DFT results

We ran DFT-r2SCAN on GaSiBO₅ (P1) and found that its volume is 11 Å³ per atom.
We ran DFT-r2SCAN on Dy2AlS (Cmcm) and found that its volume is 23 Å³ per atom.